First-principles data

r2SCAN+rVV10 gives B4 N3 P1 [Cm] a mean electron effective mass of 0.43 electron masses.
GLLB-SC gives C1 Li1 N1 O1 [R3m] a mean electron effective mass of 0.70 electron masses.
r2SCAN+rVV10 predicts that Cd1 Ga1 In1 Te4 [I-4] has a mean electron effective mass of 0.15 electron masses.
DFT (PBE) predicts that alpha-Zr2N2S (+2% biaxial strain in the (0001) plane) has a mean electron effective mass of 0.46 electron masses.
DFT (PBEsol) predicts that C [Fd-3m] (+1.6% uniaxial strain along [001], other dimensions held) has a mean electron effective mass of 0.39 electron masses. When unstrained C (diamond, Fd-3m) is measured, the electron mass is 0.386 m_e (single crystal, conductivity, time-resolved cyclotron resonance).
DFT (LDA) predicts that ordered Sn0.5Si0.5O2 [I41md] has a mean electron effective mass of 0.30 electron masses.
DFT (PBE) gives scheelite SrWO4 [I41/a] a mean electron effective mass of 2.64 electron masses.
r2SCAN+rVV10 predicts that Ba1 Mg1 Si1 [Pnma] has a mean electron effective mass of 0.58 electron masses.